DFT results

compound	symmetry	case	method	result
Sc₅GaGe₂	#140	-	r²SCAN	unscreened Drude plasma energy 1.76 eV; smallest eigenvalue of the unscreened plasma frequency tensor 1.66 eV; lowest volume plasmon energy Ep 15.19 eV; plasmonic quality factor −ε1/ε2 at 633 nm 0.02; solar absorptance of an opaque sample 48 %; visible light transmittance of a 10 nm film 36 %
CaCu2Zn4	I4/mmm	-	r²SCAN	ρλ figure of merit along the worst transport axis 13.0 ×10⁻¹⁶ Ω m²
Ba₂Ga₄SeS₃Te₄	#6	-	PET-MAD-S 1.6 (machine-learned potential)	average volume per atom 31.7 A^3/atom
C₂H₈Cl₂CuN₄ (001)	#15	terminated by NCl over Cu	r2SCAN+rVV10	sphere-integrated magnetic moment of the topmost copper atoms 0.48 Bohr magnetons
P21 HfZrO4(001) [ferroelectric hafnia (100)] on Pnma GeS(001)	-	-	r2SCAN+rVV10 with HSE06 band edges	Ev(HfZrO₄) - Ev(GeS) -3.11 eV; Ec(HfZrO₄) - Ec(GeS) 0.918 eV
wolframite-type MgMoO₄	-	conduction-band electrons	HSE06 + SOC	thermopower S with 1e+18 carriers/cm³ at 300 K -580 uV/K; thermopower S with 1e+19 carriers/cm³ at 300 K -383 uV/K; thermopower S with 1e+20 carriers/cm³ at 300 K -197 uV/K; thermopower S with 1e+21 carriers/cm³ at 300 K -71 uV/K
LaY₂ScSe₆	#146	conduction-band electrons	HSE06 + SOC	(PF/τ)_max (300 K) 22 ×10¹⁰ W/(m K² s); (PF/τ)_max (600 K) 42 ×10¹⁰ W/(m K² s); (PF/τ)_max (900 K) 51 ×10¹⁰ W/(m K² s)
GeSi₇	#215	-	HSE06	calculated smallest direct band-gap energy Eg,dir 0.96 eV; calculated density 2.73 g/cm³; energy above the convex hull of competing phases 6 meV per atom